Simulation summary

BaMgIn (P4/nmm, tetragonal) | r2SCAN meta-GGA | plasma energy ħω_p 3.31 eV | v_F,rms 4.85 ×10⁵ m/s | resistivity–mean free path product (ρλ) 22.7 ×10⁻¹⁶ Ω m² | min. plasma freq. 1.00 eV | ω_p,max 3.99 eV | best-axis ρλ 15.6 ×10⁻¹⁶ Ω m²
Ca₂La₃Pt₂ (C2/m, monoclinic) | r2SCAN meta-GGA | plasma energy ħω_p 2.33 eV | v_F,rms 3.19 ×10⁵ m/s | resistivity–mean free path product (ρλ) 31.4 ×10⁻¹⁶ Ω m² | min. plasma freq. 1.75 eV | ω_p,max 2.98 eV | best-axis ρλ 21.4 ×10⁻¹⁶ Ω m²